Calculated properties

Q: What does PBEsol give for manganese silicon nitride (space group Pna2₁)?
A: The unit cell volume (Z = 4) is 166.1 Å³ and the volume per atom is 10.38 Å³.

Q: What does r2SCAN give for ZrOsSb (space group F-43m)?
A: The unit cell volume is 255.6 Å³ and the number of atoms in the cell is 12.

Q: What does r2SCAN give for tin (space group P6₃/mmc)?
A: The unit cell volume is 282.7 Å³, the number of atoms in the cell is 8 and the volume per atom is 35.34 Å³.

Task: estimate the r2SCAN result for LiAu₅Al (space group P4/mmm).
Answer: unit cell volume 121.2 Å³ and number of atoms in the cell 7